First-principles data

With r²SCAN, we obtain for TiMg3SrN4 (Cm) a one-dimensional r.m.s. amplitude of vibration of strontium atoms at 0 K of 0.042 angstrom, a one-dimensional r.m.s. amplitude of vibration of magnesium atoms at 0 K of 0.049 angstrom, a one-dimensional r.m.s. amplitude of vibration of titanium atoms at 0 K of 0.037 angstrom and a one-dimensional r.m.s. amplitude of vibration of nitrogen atoms at 0 K of 0.056 angstrom. Calculations on ScOCl (Pmmn) with r2SCAN+rVV10 yield a one-dimensional r.m.s. amplitude of vibration of scandium atoms at 0 K of 0.042 angstrom, a one-dimensional r.m.s. amplitude of vibration of oxygen atoms at 0 K of 0.054 angstrom and a one-dimensional r.m.s. amplitude of vibration of chlorine atoms at 0 K of 0.062 angstrom.